Simulation summary

formula & space group & system & observed & functional & remark & result \\
\hline
Zr$_2$ZnAl$_3$ intermetallic & R$\bar{3}$m, #166 & - & - & DFT-r2SCAN & - & V/N 17.3 Å³ per atom \\
O3-RhNaO$_2$ & - & - & - & DFT-PBEsol & - & lowest zone-center optical phonon frequency (negative if imaginary) 175.2 cm-1; mean phonon thermal conductivity κ$_{ph}$ at a temperature of 300 K 36.85 W m⁻¹ K⁻¹; κ$_L$ (⊥ c, 300 K) 51.25 W m⁻¹ K⁻¹; average κ$_L$ at 300 K (isotopically pure) 36.90 W m⁻¹ K⁻¹ \\
α-NaFeO2-type potassium bismuth disulfide & - & on the lattice of TlBiS2 & - & GLLB-SC & doubtful & hole effective mass (harmonic mean over directions) 1.793 mₑ \\
alpha-zirconium & - & - & resistivity = 41.7 μΩ cm (hcp, 298 K) & DFT-PBEsol & - & room-temperature resistivity 50.2 μΩ cm \\
CaAl4O7 & C2/c & - & - & DD-r2SCANH & - & calculated energy gap 8.07 eV \\
sodium calcium chloride Na$_2$CaCl$_4$ & Imma, #74 & - & - & r2SCAN+rVV10 & - & E$_f$ -2.40 eV/atom \\
Cu2O & Pn-3m & +1.6% biaxial strain in the (110) plane & unstrained Cu2O (Pn-3m): band gap = 2.02 eV & DFT-HSE06 & - & calculated minimum direct band gap 1.872 eV \\
VCoSi & F-43m & - & - & DFT-PBEsol & - & lowest zone-center optical phonon frequency (negative if imaginary) 308.7 cm-1 \\